| Compound | Symmetry | Method | Remark | Result |
|---|---|---|---|---|
| tetragonal CaGe2Zn2 | I4/mmm, No. 139 | GGA-PBEsol | - | cell volume 188.6 Å³; number of atoms in the cell 10 |
| tetragonal CdTa2 | I4/mmm, No. 139 | r2SCAN+SOC | - | cell volume (6 atoms) 113.2 Å³; volume per atom 18.86 Å³ |
| TiTa2W3 | Amm2 | EAM (force field) | - | cell volume (Z = 2) 201.2 Å³ |
| trigonal GaCuO2 | P3m1, No. 156 | GGA-PBEsol | - | cell volume (Z = 1) 47.53 Å³ |
| cubic NiRb2F6 | Fm-3m, No. 225 | SevenNet-l3i5 (machine-learned potential) | - | cell volume 634.3 Å³; number of atoms in the cell 36; volume per atom 17.62 Å³ |
| antifluorite Be2Si | - | r2SCAN meta-GGA | - | cell volume 147.4 Å³; number of formula units Z 4 |
| triclinic Ag2HPS4 | P1, No. 1 | GGA-PBEsol | - | cell volume 150.3 Å³; number of formula units Z 1 |
| trigonal Ga2TeSe | P3m1, No. 156 | MACE-MPA-0+D3(BJ) (machine-learned potential) | - | cell volume 214.8 Å³; number of atoms in the cell 8; volume per atom 26.85 Å³ |
| V4Ru4Ni5 | I4/m | GGA-PBEsol | - | cell volume 314.1 Å³; number of formula units Z 2 |
| monoclinic InTlCaN2 | Cm, No. 8 | GGA-PBEsol | - | cell volume (10 atoms) 161.2 Å³ |
| antifluorite Rb2S | Fm-3m | GGA-PBE | - | cell volume (12 atoms) 490.8 Å³ |
| tetragonal GaInN2 | I-42d, No. 122 | r2SCAN+rVV10 | - | cell volume 211.5 Å³; number of formula units Z 4; volume per atom 13.22 Å³ |
| double perovskite Ti2MnCaO6 | P42mc, No. 105 | r2SCAN+U | - | cell volume 432.0 Å³; number of formula units Z 4; volume per atom 10.80 Å³ |
| tetragonal Cu2SrSi2 | I4/mmm, No. 139 | GGA-PBE | - | cell volume (Z = 2) 175.5 Å³ |
| monoclinic Ga2Au3Ca2 | C2/m, No. 12 | r2SCAN meta-GGA | - | cell volume 292.2 Å³; number of formula units Z 2; volume per atom 20.87 Å³ |
| KNa4Cl5 | Immm | AM05 | - | cell volume 495.8 Å³; number of formula units Z 2 |
| trigonal ZnCdSeTe | P3m1, No. 156 | PET-MAD-S 1.6 (machine-learned potential) | - | cell volume 114.7 Å³; number of formula units Z 1 |
| TaCo2 | Fd-3m | DFT-LDA | doubtful | cell volume (Z = 8) 285.3 Å³ |
| Ag3Cu2Cl5 | C2/m | GGA-PBEsol | - | cell volume 424.0 Å³; number of formula units Z 2; volume per atom 21.20 Å³ |
| beta-GaAgO2 | - | GGA-PBEsol | - | cell volume (Z = 4) 214.7 Å³ |
| stumpflite (PtSb) | - | DFT-LDA | - | cell volume (4 atoms) 81.86 Å³ |
| triclinic AgLiS4O14 | P-1, No. 2 | r2SCAN meta-GGA | - | cell volume (Z = 1) 280.6 Å³ |
| orthorhombic Al2ZnGeN4 | Pmn21, No. 31 | r2SCAN meta-GGA | - | cell volume (Z = 2) 174.2 Å³ |
| HfZrO4 | Pmmn | GGA-PBEsol | - | cell volume (12 atoms) 131.3 Å³ |
| ScTiCu | Cmmm | HSE06 hybrid DFT | doubtful | cell volume (12 atoms) 210.8 Å³; volume per atom 17.57 Å³ |
| rhombohedral RhKF6 | R-3, No. 148 | PET-OMat-S (machine-learned potential) | doubtful | cell volume (hexagonal axes, 24 atoms) 382.1 Å³ |
| Rb3Fe2S4 | Pnma | r2SCAN+rVV10 | - | cell volume (Z = 4) 963.4 Å³ |
| orthorhombic VMgLiO4 | Cmcm, No. 63 | revPBE | - | cell volume (Z = 4) 319.5 Å³ |
| OsRuSe4 | P21/c | r2SCAN meta-GGA | - | cell volume 213.5 Å³; number of atoms in the cell 12; volume per atom 17.79 Å³ |
| PbFCl-type EuOCl | - | r2SCANh | - | cell volume 106.0 Å³; number of formula units Z 2 |
| beta-HgS | F-43m, No. 216 | AM05 | - | cell volume (Z = 4) 205.9 Å³ |
| tetragonal Co3Fe2Mn5 | P4/mmm, No. 123 | MEAM (force field) | - | cell volume 116.1 Å³; number of atoms in the cell 10 |